DFT results

Q: What does r2SCAN meta-GGA give for hexagonal lanthanum indate [P6<sub>3</sub>/mmc, no. 194] (under uniaxial strain of -3% in the [11-20] direction, other dimensions fixed)?
A: The lowest optical phonon at the zone centre (negative if imaginary) is 68.98 cm⁻¹, the mean electronic relative permittivity is 4.163 and the long-wavelength refractive index (mean over directions) is 2.040.